First-principles data

rVV10 run on MoAlOCl₄ (space group C2/m) (remark: doubtful) finished: conventional cell volume = 309.3 Å³, number of atoms in the cell = 14
PBEsol run on HfVMo2N4 (space group P3m1) finished: unit cell volume = 79.19 Å³, number of atoms in the cell = 8, volume per atom = 9.899 Å³
PBE+D4 run on zincblende CdSe (space group F4̄3m) finished: unit cell volume = 231.1 Å³, number of atoms in the cell = 8
PBE0 run on Magnéli phase Ti₄O₇ finished: unit cell volume = 234.3 Å³, number of atoms in the cell = 22, volume per atom = 10.65 Å³
HSE06 run on Sr₂HfTiO₆ (space group P2₁/c) finished: volume of the unit cell = 254.2 Å³, number of formula units Z = 2, volume per atom = 12.71 Å³
PBE run on anti-ThCr2Si2-type Ce₂BiO₂ finished: conventional cell volume (10 atoms) = 213.3 Å³
r2SCAN+U run on FeNb2O6 (space group C2/m) finished: unit cell volume = 211.1 Å³, number of atoms in the cell = 18, volume per atom = 11.73 Å³
PBEsol run on cubic perovskite KMnF3 (space group Pm-3m) finished: cell volume = 72.19 Å³, number of formula units Z = 1
r2SCAN+rVV10 run on Rb₂BiAuCl₆ (space group P1) finished: volume of the conventional unit cell (10 atoms) = 311.0 Å³
HSE06 run on PbZnSSe (space group P6₃mc) finished: unit cell volume (Z = 2) = 229.7 Å³, volume per atom = 28.71 Å³
r2SCAN run on WC-type TaN finished: unit cell volume (2 atoms) = 21.54 Å³
HSE06 run on Li₃CeBi₂ (space group P3̄m1) finished: cell volume = 143.1 Å³, number of formula units Z = 1, volume per atom = 23.85 Å³